Computed values

- PtAu3H [No. 160]: DFT (r2SCAN) cell volume V (hexagonal axes, 15 atoms) 218.2 Å³, volume per atom 14.55 Å³
- Si4CGe3 [No. 156]: DFT-PBEsol cell volume V (8 atoms) 146.4 Å³